Simulation summary

Crystal & Symmetry & Method & Width of the hyperbolic energy window [eV] & Chroma & CIE 1976 lightness (L*) & CIE a* & CIELAB b* & Minimum plasma frequency over polarization directions [eV] \\
\hline
Sn$_4$Cu$_4$Nd$_3$ & Immm, #71 & r2SCAN & 0.00 & 1 & 74.7 & -1 & -1 & 2.43 \\